Simulation summary

r2SCAN+rVV10 run on Na2PbHfTe4 (P2/m) finished: distance to the convex hull = 31 meV per atom, crystal binding energy relative to isolated atoms = 3.67 eV per atom, mass density = 6.37 g/cm3, ΔHf (incl. SOC) = -0.881 eV per atom
r2SCAN+rVV10 run on amorphous aluminum boron silicon oxide (B/(Al+B+Si) = 0.18, Si/(Al+B+Si) = 0.06) (remark: a learned potential made the glass; this method failed its lab check; its conductivities tend to be low) finished: Allen–Feldman thermal conductivity κAF at T = 100 K = 0.508 W/m·K, Allen–Feldman thermal conductivity κAF at T = 150 K = 0.797 W/m·K, Allen–Feldman thermal conductivity κAF at T = 200 K = 1.02 W/m·K, Allen–Feldman thermal conductivity κAF at T = 250 K = 1.19 W/m·K, Allen–Feldman thermal conductivity κAF at T = 400 K = 1.47 W/m·K, Allen–Feldman thermal conductivity κAF at T = 500 K = 1.56 W/m·K
GGA-PBEsol run on Na2ScInCl6 (R3), +1.5% uniaxial strain along [1-100] finished: mean ε_trans = -0.619 %
HSE run on Hf3MoRu2 (P4/mmm) finished: formation energy per atom = -0.63 eV per atom
r2SCAN with HSE06's shift run on amorphous Ge–As–Se (25 at.% Ge, 40 at.% As and 35 at.% Se) (remark: a learned potential made the glass) finished: refractive index n at λ = 1550 nm = 3.376
r²SCAN run on parawollastonite (CaSiO3) (P21/c) finished: theoretical band gap Eg = 5.61 eV
PET-OMAD-S+D3(BJ) (machine-learned potential) run on MgGaAlS3Te (P1) finished: θD^el = 278.1 K
HSE run on CsNaHgTe2 (I-4m2) finished: theoretical direct gap Eg,dir = 1.143 eV
r²SCAN run on MnIrPtGa (I-4m2) finished: lightness (L*) = 81, a* = -2, b* value = -2, chroma C* = 2
r²SCAN run on TaMo (Pm-3m) finished: lightness (L*) = 76, a* = 3, b* value = 2, chroma C* = 3
r²SCAN run on K5TaO5 (C2/c) finished: distance to the convex hull = 0.0 meV per atom, crystal binding energy relative to isolated atoms = 4.53 eV per atom, mass density = 3.72 g/cm3, ΔHf (incl. SOC) = -2.133 eV per atom
r²SCAN run on FeV2Se4 (Cm), at 300 K finished: lattice thermal conductivity (kL) = 2.9 W/m·K, lattice contribution to thermal conductivity in the isotopically pure limit = 2.9 W/m·K, polycrystalline lattice thermal conductivity (100 nm grain size) = 2.1 W/m·K, lattice thermal diffusivity = 1.4 mm²/s, isochoric heat capacity Cv = 2.03 MJ/(m³ K), anharmonic linewidth/frequency (heat-capacity-weighted, %) = 1.7
r2SCAN+U run on KNi4O8 (I4/m) finished: formation energy per atom = -0.95 eV per atom
r²SCAN run on Ni2Ru2Rh (C2/m) finished: intensity reflection coefficient at 450 nm = 75 %, intensity reflection coefficient at 550 nm = 77 %, intensity reflection coefficient at 633 nm = 78 %, intensity reflection coefficient at 650 nm = 79 %
r²SCAN run on ZrZn2Si (P4/mmm) finished: zirconium 4d density of states at the Fermi energy per eV per zirconium atom = 0.54, zinc 3d density of states at the Fermi energy per eV per zinc atom = 0.009, silicon 3p density of states at the Fermi energy per eV per silicon atom = 0.13
SCAN run on Rh2Al5 (P63/mmc), Cd replacing Al (next to 6 Al and 6 Rh), 1 in 20 (remark: doubtful: it includes the strain energy of another functional's geometry) finished: energy of substitution = 1.99 eV